{"compound": "La2FeTe", "space_group": "R-3m, #166", "method": "HSE", "conventional cell volume (hexagonal axes) [Å³]": 387.4, "number of formula units Z": 3, "volume per atom [Å³]": 32.28}
{"compound": "SmTbNBr3", "space_group": "C2/m", "method": "r2SCAN+rVV10", "volume of the conventional unit cell (24 atoms) [Å³]": 626.4}
{"compound": "W2CuRh", "space_group": "Pmm2, #25", "method": "HSE", "unit cell volume [Å³]": 56.58, "number of formula units Z": 1}
{"compound": "Ba2MnTcO6", "space_group": "Pnnm, #58", "method": "r2SCAN+U", "unit cell volume [Å³]": 287.2, "number of formula units Z": 2, "volume per atom [Å³]": 14.36}
{"compound": "Gd3UO4Br4", "space_group": "Amm2, #38", "method": "r2SCAN+rVV10", "cell volume V [Å³]": 484.6, "number of atoms in the cell": 24, "volume per atom [Å³]": 20.19}
{"compound": "Ta2ZrMoP4", "space_group": "Pmm2", "method": "MACE-MPA-0 (machine-learned potential)", "cell volume V (8 atoms) [Å³]": 124.6, "volume per atom [Å³]": 15.58}
{"compound": "Li2Zn3P2H2", "space_group": "I-42d", "method": "r²SCAN", "cell volume (Z = 4) [Å³]": 511.6}
{"compound": "Ni3Al2Si3", "space_group": "R-3m, #166", "method": "r²SCAN", "unit cell volume (hexagonal axes) [Å³]": 309.4, "number of atoms in the cell": 24, "volume per atom [Å³]": 12.89}